{"formula": "c-BN", "case": "B vacancy complexed with Si on the B site (V_B–Si_B)", "xc": "HSE06", "remark": "shallow levels aren't counted", "q_max (most positive stable charge) [e]": 1, "minimum stable charge [e]": -2}
{"formula": "β-Ga₂O₃", "case": "Li on the Ga site complexed with Fe on the Ga site (Li_Ga–Fe_Ga)", "xc": "HSE06", "remark": "shallow levels aren't counted", "q_max (most positive stable charge) [e]": 2, "minimum stable charge [e]": -2}
{"formula": "diamond cubic Si", "case": "Fe interstitial (Feᵢ)", "xc": "HSE06", "remark": "shallow levels aren't counted", "q_max (most positive stable charge) [e]": 1, "minimum stable charge [e]": 0}